Calculated properties

Calculations on AgZn<sub>2</sub>GaSe<sub>4</sub> (silver zinc gallium selenide) [I-42m] with HISS yield a computed E<sub>g</sub> (HISS) of 2.27 eV and a computed HISS minimum direct gap minus fundamental gap of 0.00 eV.
With r²SCAN+rVV10, we obtain for KPb<sub>2</sub>I<sub>5</sub> (potassium lead iodide) [I4/mcm] a phonon free energy at 50 K of 9 meV atom⁻¹, a phonon free energy at 100 K of -4 meV atom⁻¹, a phonon free energy at 200 K of -45 meV atom⁻¹, a phonon free energy at 298 K of -98 meV atom⁻¹, a phonon free energy at 600 K of -307 meV atom⁻¹ and a phonon free energy at 1000 K of -644 meV atom⁻¹.